DFT results

| Compound | Space group | Case | Method | Remark | Result |
|---|---|---|---|---|---|
| C17H12F3NO2 | P-1 | - | r2SCAN+rVV10 | - | electron mass (at 19° from [101]) 5.8 m_e; electron mass (at 21° from a) 7.3 m_e; electron mass (along b) 14 m_e |
| Al6C3N2 | R-3m, rhombohedral | beryllium atom occupying an aluminum lattice site (Be_Al) (next to 1 N), 1/24 substitution | r²SCAN | - | lattice constant a 3.249 Å; lattice constant c 39.91 Å; mean distance from the doped site to its nearest neighbour 1.653 Å; change in volume per atom -1.296 % |
| CdIn3AsSe4 | R3m, rhombohedral | - | r2SCAN+rVV10 | - | density 5.13 g/cm³; energy above competing phases 23 meV/atom; cohesive energy 3.18 eV/atom |
| a-Y0.8Si0.2O1.37N0.15/gallium nitride | - | - | r2SCAN with hybrid band edges | a learned potential made the glass | hole barrier 0.145 eV |
| Li6UO6 | R-3m | - | r2SCAN shifted to the HSE06 gap + SOC | - | refractive index at long wavelengths 1.76; electronic permittivity 3.09; refractive index at 589 nm 1.79; birefringence at long wavelengths 0.070; birefringence at 589 nm 0.075; Abbe number 32 |
| SrMg4 | I4/m, tetragonal | - | r²SCAN | - | resistivity times mean free path along worst axis 17.7 ×10⁻¹⁶ Ω m² |
| SrEuF4 | P4/mmm, tetragonal | - | HSE06 | - | calculated band gap 2.59 eV |
| Zr4InAl | C2/m | - | r²SCAN | - | interband ε2 (3 eV) 18; interband ε2 (5 eV) 7.8 |